At the r²SCAN+rVV10 level, In4SnTe4 (indium tin telluride) in #205 shows a unit cell volume of 2438 Å³, a number of formula units Z of 8 and a volume per atom of 33.86 Å³. At the DFT (LDA) level, Fe3RhN (iron rhodium nitride) in #221 shows a unit cell volume (Z = 1) of 51.11 Å³ and a volume per atom of 10.22 Å³. At the PET-OMat-S (machine-learned potential) level, the Au-Ag-In compound AuAg2In in #139 shows a unit cell volume (Z = 2) of 151.2 Å³. According to LAK, the Pt-Zn compound Pt5Zn in #123 has a unit cell volume of 93.99 Å³, a number of formula units Z of 1 and a volume per atom of 15.67 Å³. According to DFT-PBEsol, the Sr-Au-Al compound SrAu2Al3 in #191 has a unit cell volume of 117.8 Å³, a number of formula units Z of 1 and a volume per atom of 19.63 Å³. At the DFT (r2SCAN) level, CaBa2Ge2N2 in #11 shows a unit cell volume (Z = 2) of 336.3 Å³. According to DFT-PBEsol, HfZrTi2Si4 (hafnium zirconium titanium silicide) in #6 has a unit cell volume of 127.1 Å³, a number of formula units Z of 1 and a volume per atom of 15.89 Å³. At the HSEsol level, Y2ZrO5 (yttrium zirconium oxide) in #14 shows a unit cell volume (32 atoms) of 417.0 Å³. According to DFT (r2SCAN), the Ta-W-In compound Ta3W2In in #63 has a unit cell volume of 439.0 Å³ and a number of formula units Z of 4. According to BEEF-vdW, the Ti-Nb-Al compound Ti3NbAl4 in #5 has a unit cell volume of 263.5 Å³ and a number of atoms in the cell of 16. According to hybrid DFT (HSE06), Sn2Te5 (tin telluride) in #12 has a unit cell volume of 512.9 Å³, a number of atoms in the cell of 14 and a volume per atom of 36.64 Å³. According to RPBE, NbO2 (niobium oxide) in #141 has a unit cell volume (Z = 4) of 147.0 Å³. At the DFT (LDA) level, PdNiSi2 (palladium nickel silicide) in #31 shows a unit cell volume (Z = 2) of 104.0 Å³. At the DFT (r2SCAN) level, Co2RuSi2 in Pmma shows a unit cell volume (Z = 2) of 122.6 Å³. According to r²SCAN+rVV10, CaAgAs (calcium silver arsenide) in #189 has a unit cell volume (9 atoms) of 189.5 Å³. According to PET-OMat-S (machine-learned potential), the Zr-V-Ni compound ZrVNi4 in #12 has a unit cell volume of 156.6 Å³, a number of atoms in the cell of 12 and a volume per atom of 13.05 Å³.